DFT results

r²SCAN gives Mg3P2O8 [No. 166] a G-modulus of 89 GPa and an elastic modulus of 222 GPa. r²SCAN gives PbGe15O32 [No. 65] an E_f of -1.73 eV/atom. r²SCAN+U gives RbNpCl5 [C2/c] a mean atomic volume of 35.8 A^3/atom. r²SCAN gives Lu(OH)Se [P21/m] an energy above the hull (EAH) of 0.0 meV per atom, an atomisation energy per atom of 5.13 eV/atom and a crystal density of 7.10 g cm⁻³.